First-principles data

formula  space group  theory  remark  net moment [μB per formula unit]
CoOF  Pnma  r²SCAN+U  -  0.00
Mn$_{7}$S$_{3}$Te$_{4}$  Imm2  r²SCAN+rVV10  not the ground state  35.00
MnRh2Pd6  C2/m  PBEsol  not the ground state  3.52
A15 Nb$_{3}$Ga  -  r²SCAN  -  0.00